First-principles data

Formula  Symmetry  Theory  Fraction of the positive thermal expansion canceled by negative-Grüneisen modes at room temperature (PBEsol) [%]
Li₂BiSe₂Br  P-3m1  GGA-PBEsol  0.0